First-principles data

VPd$_{2}$ [Immm], -2.4% strain along the [001] axis, no transverse cell relaxation | HSE06 | minimum optical phonon frequency ω$_{min}$ at the Γ point (imaginary modes negative): 143.1 cm-1
YB [R$\bar{3}$m] | HSE06 | minimum optical phonon frequency ω$_{min}$ at the Γ point (imaginary modes negative): 135.4 cm-1
Zn2GeSiN4 [I-4] | PBEsol | minimum optical phonon frequency ω$_{min}$ at the Γ point (imaginary modes negative): 172.2 cm-1 | mean clamped-ion dielectric constant: 5.637 | static refractive index n(0) averaged over directions: 2.374 | optical anisotropy Δn (n$_{e}$ − n$_{o}$): -0.007
ZrTa$_{3}$Al$_{2}$ [Fmm2] | PET-OMat-S (machine-learned potential) | minimum optical phonon frequency ω$_{min}$ at the Γ point (imaginary modes negative): 43.87 cm-1
SrGe$_{5}$Te$_{6}$ [C2/m] | PET-OMat-S (machine-learned potential) | minimum optical phonon frequency ω$_{min}$ at the Γ point (imaginary modes negative): -86.25 cm-1
GeC (germanium carbide) [P3m1], under 5 GPa | PBEsol | minimum optical phonon frequency ω$_{min}$ at the Γ point (imaginary modes negative): 101.5 cm-1
TaTiWMo [P4mm] | PBEsol | minimum optical phonon frequency ω$_{min}$ at the Γ point (imaginary modes negative): 114.9 cm-1 | phonon-limited basal-plane resistivity at 300 K: 14.15 micro-ohm cm | phonon resistivity ρ$_{ph}$ parallel to c at T = 300 K: 14.23 micro-ohm cm | electron-phonon coupling parameter: 0.776 | average distance an electron travels between collisions at 300 K: 4.241 nm
1T-platinum ditelluride | vdW-DF-C09 | minimum optical phonon frequency ω$_{min}$ at the Γ point (imaginary modes negative): 98.13 cm-1